Rb3La2PrTe6 (C2/m) by r²SCAN+rVV10 -> electron effective mass m* 0.56 m_0
orthorhombic CaO4Sc2 (Pnma) by r2SCAN -> electron Fröhlich parameter αe 2.64, polaronic binding energy of a conduction electron 212 meV, electron polaron effective mass 1.8 m_0, average LO phonon energy 78 meV
Sc5Ru4Ga (P4/mmm) by r2SCAN -> wavelength at the reflectance minimum 670 nm, reflectance at the dip 39 %
cubic F6MnNp (Fm-3m) by r²SCAN+U -> distance to the convex hull 31 meV atom⁻¹, ρ 4.31 g/cm^3
AgAlO2 (P63/mmc), O vacancy, in equilibrium with the phases into which the crystal would decompose by r²SCAN with HSE06 band edges (remark: further charges may be stable) -> formation energy (charge +2, Fermi level at VBM) 1.26 eV, formation energy (charge +1, Fermi level at VBM) 2.48 eV, formation energy (charge 0, Fermi level at VBM) 4.16 eV
hexagonal AlFeLa3S7 (P63) by r2SCAN -> phonon cutoff frequency 492 cm^-1, highest LO phonon frequency at Γ 490 cm^-1, average phonon wavenumber 197 cm^-1, first-moment Debye temperature 378 K, largest phonon band gap 66 cm^-1, zero-point energy correction 36.7 meV atom⁻¹
Ba2Bi2O2S3 (C2/m), at 300 K by r²SCAN+rVV10 -> κL along a in a single 100 nm grain 1.0 W/mK, intragrain lattice thermal conductivity along b for a grain size of 100 nm 2.5 W/mK, phonon thermal conductivity in the c direction inside one 100 nm grain 0.85 W/mK
tetragonal Cd2Cu5Ga4Na(1 0 1) (P4/mbm) by r2SCAN -> workfunction 4.25 eV
C12H14N2O (P-1) by r²SCAN+rVV10 -> computed VBM–CBM gap 1.47 eV
pyrochlore O7Sn2Tm2 by the study of doping limits (r²SCAN, against HSE06's band edges) -> n-type Fermi-level pinning position below the conduction band edge 0.49 eV, p-type pinning level E_pin − E_VBM 1.03 eV
MnFePt6 (P4/mmm) by r2SCAN -> average Bader charge of Mn 1.12 e, average Bader charge of Fe 1.06 e, average Bader charge of Pt -0.36 e
tetragonal Ag2MgSe4Ti (I-4) by r²SCAN+rVV10 -> E(VB) − E(VB−1) 0.46 eV
monoclinic Cu2Gd3Ge4 (C2/m) by r2SCAN -> N_5d(EF) of Gd in states/(eV·Gd atom) 0.52, N_4f(EF) of Gd in states/(eV·Gd atom) 0.021, N_3d(EF) of Cu in states/(eV·Cu atom) 0.069, N_4s(EF) of Ge in states/(eV·Ge atom) 0.021, N_4p(EF) of Ge in states/(eV·Ge atom) 0.14
tetragonal Al2CS (I-42d) by r²SCAN's bands fitted to HSE06's (with spin-orbit coupling) -> HSE06+SOC band gap of the bands used 2.51 eV
orthorhombic NiPbY(0 0 1) (Pnma), terminated by Y over NiPb by r2SCAN -> surface energy per unit area 1.33 J m⁻²
SrHCl(001)/WSe2(0001) junction by r²SCAN+rVV10 -> work of interfacial separation 0.243 J m⁻², shortest nearest-neighbor distance across the interface 3.55 Å, interface dipole barrier 0.0541 eV
monoclinic MgO10P2Ti2 (P21/c), T = 300 K by r2SCAN -> κL 5.7 W/mK, phonon thermal conductivity of the isotopically pure crystal 5.7 W/mK, phonon thermal conductivity for a grain size of 100 nm 4.2 W/mK, lattice contribution to the thermal diffusivity 2.4 mm²/s, CV 2.35 MJ/(m³ K), heat-capacity-weighted phonon–phonon linewidth in per cent of frequency 1.7
orthorhombic B3La2Na3O9 (Amm2) by r2SCAN (remark: without LO-TO splitting) -> maximum zone-center phonon frequency (no LO-TO splitting) 1312 cm^-1
orthorhombic Fe3Ni2 (Immm) by r2SCAN -> volume-specific absorption cross-section σ_abs/V of a small sphere in H₂O (400–700 nm) 14 μm²/μm³, volume-specific absorption cross-section σ_abs/V of a small sphere in H₂O (700–1350 nm) 5.3 μm²/μm³
Mg in place of Ga at the interface of Pd(001) on GaAs(001), 1.56×10¹⁴ per cm² by HSE06 (remark: the reference site may not be converged; an idealized interface; the same calculation in r2SCAN failed its lab check on Si and Ge) -> dopant energy at the interface relative to that in bulk GaAs -0.64 eV
FeCo2Pt6 (Fmmm) by HSE06 -> computed VBM–CBM gap 0.00 eV
La2InSi (Amm2) by r2SCAN -> ρ 5.910 g/cm^3, nearest-neighbor distance averaged over all atoms 3.009 Å, lattice parameter along the a axis 4.282 Å, b-axis length 4.706 Å, c-axis lattice parameter 11.73 Å, In-site bond length averaged over the 2 nearest neighbours 2.762 Å
TaNb3Ga2C2 (P3m1) by r2SCAN -> N_5d(EF) of Ta in states/(eV·Ta atom) 0.64, N_4d(EF) of Nb in states/(eV·Nb atom) 0.73, N_4s(EF) of Ga in states/(eV·Ga atom) 0.003, N_4p(EF) of Ga in states/(eV·Ga atom) 0.14, N_2p(EF) of C in states/(eV·C atom) 0.064
tetragonal HgMgP4Si2 (I-4), Si vacancy, 2d position, fractional coordinates 0, 0.5, 0.75 by r²SCAN with HSE06 band edges (remark: further charges may be stable) -> number of unpaired spins in charge state +2 0.00, number of unpaired spins in charge state 0 0.00, number of unpaired spins in charge state -1 1, number of unpaired spins in charge state -2 0.00, number of unpaired spins in charge state -4 0.00
cubic Pd2ScTi (Fm-3m) by r2SCAN -> ⟨ε2^inter⟩ (800–2500 nm) 34
1L WSe2 in contact with TaN(110) by r²SCAN+rVV10 -> unrelaxed interfacial cleavage energy 1.22 J m⁻², vertical distance between the monolayer and the surface 2.61 Å, WF of the contact 4.38 eV, shift of the vacuum level caused by the 2D overlayer -0.363 eV
rhombohedral KLaO2 (R-3m) by r²SCAN+rVV10 -> enthalpy of formation -2.92 eV/atom
monoclinic Cl6Hg2Sr (C2/m) by r²SCAN+rVV10 -> distance to the convex hull 89 meV atom⁻¹, cohesion energy 2.71 eV/atom, ρ 4.48 g/cm^3, formation enthalpy with spin-orbit coupling -1.447 eV/atom
rhombohedral AgCrS2 (R3m) by r2SCAN -> spontaneous polarization Ps 13.7 μC/cm², upper bound to the double-well depth of the polar distortion -14.4 meV atom⁻¹, upper bound on the ideal switching field 114 MV/cm, nonpolar reference energy per atom above the polar state -14.4 meV atom⁻¹
hexagonal Mg2Ni3P (P63/mmc) by r2SCAN -> density of states within about 0.4 eV of the Fermi energy 0.476 states/eV per atom
P42/nmc Nb4O5(100) on P6/mmm HfB2(0001), fit 2 by r²SCAN+rVV10 -> work of interfacial separation 4.47 J m⁻², shortest nearest-neighbor distance across the interface 2.18 Å, work function difference (film minus the substrate) -1.94 eV
tetragonal Ge2MnNd2Re (P-4m2), 1/1 superlattice by PBEsol+DMFT -> maximum dynamically screened moment of a d shell in the paramagnetic state 2.793 μB, largest instantaneous d-shell magnetic moment 3.130 μB